First-principles data

r2SCAN meta-GGA run on Pd5Si (#63) finished: bare conduction-electron plasma energy Ep = 4.39 eV, minimum unscreened ħω_p over polarizations = 4.12 eV, LSPR quality factor −ε′/ε″ (λ = 633 nm) = 0.49, αs (opaque sample) = 34 %, luminous transmittance of a 10 nm thick film = 26 %, width of the hyperbolic region = 0.00 eV
PBEsol+DMFT run on PdAuSb2 (#164) finished: calculated E_gap = 0.0 eV
DD-RSH-CAM run on Ba2Ca(BO3)2 (#12), V_O, on the 8j site with fractional coordinates 0.02, 0.28, 0.27 finished: transition level ε(−/2−) measured from the VBM = 7.60 eV, transition level ε(−/2−) measured down from the CBM = 0.21 eV
r²SCAN shifted to the HSE06 gap run on Tl2BaRuF8 (#10) finished: refractive index for 589 nm light polarised at an angle of 37° to the a-axis = 1.69, b-axis refractive index at 589 nm = 1.75, principal refractive index at 589 nm (axis inclined 42° to c) = 1.80
r2SCAN meta-GGA run on Zr4O5N2 (#108), for T = 300 K finished: phonon thermal conductivity (κph) = 6.7 W m-1 K-1, κL (isotopically pure) = 6.8 W m-1 K-1, lattice thermal conductivity at a crystallite size of 100 nm = 4.0 W m-1 K-1, lattice thermal diffusivity = 2.6 mm²/s, volumetric heat capacity at constant volume = 2.60 MJ/(m³ K), specific-heat-weighted anharmonic phonon linewidth in percent of frequency = 2.7
r²SCAN+rVV10 run on RbCuCl3 (C2/c), at 300 K finished: phonon frequency below which 50% of the heat is carried for a grain size of 100 nm = 30 cm^-1, phonon frequency below which 90% of the heat is carried for a grain size of 100 nm = 71 cm^-1
DFT (PBEsol) run on KNa2Au3AsP (#160) finished: bulk modulus B = 36 GPa
HSE06 hybrid DFT run on NiAu2(001) slab (#12), film thickness 13.4 Å finished: magnetic moment per atom = 0.3 μB per atom
r²SCAN+D3 run on tetragonal BaMoO4 finished: shear modulus (isotropic average) = 26.3 GPa, E_iso = 69.8 GPa, orientation-averaged Poisson's ratio = 0.324, C11 = 101 GPa, C12 = 59.8 GPa, C13 = 47.0 GPa
r2SCAN meta-GGA run on Y2RhSn2 (C2/m) finished: elastic stiffness C44 = 43.6 GPa, elastic stiffness C55 = 48.0 GPa, elastic stiffness C66 = 41.1 GPa, elastic stiffness C15 = -0.9 GPa, elastic stiffness C25 = 9.8 GPa, elastic stiffness C35 = 4.7 GPa
r²SCAN with HSE06 band edges run on BaSr3O4 (#65), N_O, 4i position, fractional coordinates 0, 0.26, 0 finished: transition level ε(+/0) measured from the VBM = 0.89 eV, transition level ε(+/0) measured down from the CBM = 3.28 eV, transition level ε(0/−) measured from the VBM = 2.37 eV, transition level ε(0/−) measured down from the CBM = 1.79 eV
r2SCAN meta-GGA run on V6Mo5Rh (Immm) finished: width of the hyperbolic region = 0.00 eV, interband ε2 averaged over 800–2500 nm = 59